Calculated properties

BaAgSe2 (space group P4/mmm) by r²SCAN+rVV10 → CIELAB lightness 66, CIELAB a* (+ red, − green) 13, yellowness (b*) 44, C* (CIELAB color) 46
Bi2MgMnO6 (space group R3) by r²SCAN+U → elastic stiffness C11 234 GPa, elastic stiffness C12 111 GPa, elastic stiffness C13 50.9 GPa, elastic stiffness C33 169 GPa, elastic stiffness C44 56.7 GPa, elastic stiffness C14 12.3 GPa
C26H20O4 (space group P-1) by r²SCAN+rVV10 shifted to the HSE06 gap → refractive index for 589 nm light polarised at an angle of 45° to the b-axis 1.76, refractive index n for 589 nm light polarised at 27° to the c axis 1.80, 589 nm refractive index along an indicatrix axis inclined at 34° to a 1.92
SrAlO(BO3) (space group Pccn), holes by r²SCAN + SOC (remark: The holes are so heavy that they may hop rather than move in bands, which the calculation assumes) → Seebeck coefficient at 600 K and a carrier concentration of 1e+18 cm⁻³ 800 uV/K, Seebeck coefficient at 600 K and a carrier concentration of 1e+19 cm⁻³ 602 uV/K, Seebeck coefficient at 600 K and a carrier concentration of 1e+20 cm⁻³ 403 uV/K, Seebeck coefficient at 600 K and a carrier concentration of 1e+21 cm⁻³ 202 uV/K
BaSr2ZnTe4 (space group P2/m) by r2SCAN → average Zn-site bond length (6 nearest neighbors) 3.198 Å
half-Heusler TaFeSb (space group F-43m), n-type carriers by r²SCAN + SOC (remark: The undoped crystal's own electrons and holes change the coefficient by 10 μV/K or more up to 10¹⁸ per cm³ at 900 K, and the second set's often at heavier doping and lower temperature too. Those values hang on the gap, and on giving electrons and holes the same relaxation time. HSE06 gives these bands a gap of 1.57 eV) → Seebeck coefficient at room temperature and a carrier concentration of 1e+18 cm⁻³ -471 uV/K, Seebeck coefficient at room temperature and a carrier concentration of 1e+19 cm⁻³ -276 uV/K, Seebeck coefficient at room temperature and a carrier concentration of 1e+20 cm⁻³ -109 uV/K, Seebeck coefficient at room temperature and a carrier concentration of 1e+21 cm⁻³ -21 uV/K
SrLa2HfO6 (space group R3) by PBEsol → Debye temperature (elastic) 354.6 K
Cu2GaBTe4 (space group I-4), uniaxial strain ε = +0.5% along [100] by HSE06 → theoretical lowest direct band-gap energy E_dir 1.840 eV
Y(NO3)3 (space group P2_1/c) by r²SCAN+rVV10 shifted to the HSE06 gap → RI at 589 nm (along b) 1.67, 589 nm refractive index along an indicatrix axis inclined at 36° to a 1.69, refractive index n for 589 nm light polarised at 39° to the c axis 1.80
Ti4Ru7Sb6 (space group Im-3m) by r2SCAN → volume per atom 17.3 Å^3/atom
CaNi2SiAs (space group I4mm) by PET-OMat-S (machine-learned potential) → elastic stiffness constant C44 59.40 GPa, VRH Poisson's ratio 0.279, polycrystalline P-wave velocity 5.510 km/s, polycrystalline transverse sound velocity 3.050 km/s, Debye temperature (elastic) 402.6 K
TaAl5 (space group P6_322) by r2SCAN → theoretical electronic band gap 0.00 eV
Nb3MnSe6 (space group P6_322) by PBEsol+DMFT → long-time d-shell moment in the paramagnet (maximum over sites) 3.989 μ_B, instantaneous d-shell moment (maximum over sites) 4.086 μ_B
SrPdZn11 (space group C2/m) by r2SCAN → mean atoms-in-molecules (AIM) basin volume for Sr 17.9 Å^3, mean atoms-in-molecules (AIM) basin volume for Pd 19.0 Å^3, mean atoms-in-molecules (AIM) basin volume for Zn 15.5 Å^3
Cs2PbTa6Cl18 (space group R-3) by r2SCAN → average net Bader charge per Cs atom 0.89 e, average net Bader charge per Pb atom 1.38 e, average net Bader charge per Ta atom 1.44 e, average net Bader charge per Cl atom -0.65 e
CeSF (space group P4/nmm), at a temperature of 300 K by r2SCAN → phonon frequency at which cumulative κ_lat reaches 50% of the total 66 1/cm, phonon frequency at which cumulative κ_lat reaches 90% of the total 192 1/cm
SrSi7N10 (space group Pc) by r2SCAN → G 104 GPa, Young modulus 257 GPa, Poisson's ratio σ 0.24, calculated density 3.32 g/cc, bulk modulus of elasticity 164 GPa, Ranganathan–Ostoja-Starzewski anisotropy index 0.20
Mg2Au8Ga (space group Immm) by r2SCAN → interband part of Im ε(ω) at a photon energy of 3 eV 7.3, interband part of Im ε(ω) at a photon energy of 5 eV 4.2
C10H9NO (space group P21) by HSE06 → theoretical minimum direct band gap 4.27 eV, theoretical electronic band gap Eg with SOC included 4.27 eV
CoNi2Ga (space group P4/mmm), -2% biaxial strain in the (001) plane by SevenNet-l3i5 (machine-learned potential) → E_strain 5.761 meV per atom, mean biaxial stress (tension positive) -4.244 GPa
Cu2AgAsSeS3 (space group Cm) by r2SCAN → volume per atom 20.2 Å^3/atom
Lu3ScSb4 (space group Pm-3m), under uniaxial strain of +3% in the [111] direction, other dimensions fixed by rMS-RPBEl → reflectance (589 nm) 44.97 %, n at 589 nm 3.732, n at 193 nm 1.560, k at 193 nm 2.124
Sc2FeCu (space group P4/mmm) by r²SCAN + SOC → Fe orbital magnetic moment (spin quantization axis along c) 0.044 μ_B, orbital moment of Fe for a-axis magnetisation 0.055 μ_B
PdZn5 (space group P-62m) by SevenNet-0 (machine-learned potential) (remark: doubtful: it relaxed to a cell whose proportions differ from the given one's by over 8%) → shear modulus (VRH average) 12.35 GPa, VRH-averaged elastic modulus E 35.38 GPa, elastic stiffness constant C11 130.7 GPa, elastic stiffness constant C12 97.45 GPa, elastic stiffness constant C13 79.01 GPa, elastic stiffness constant C33 78.93 GPa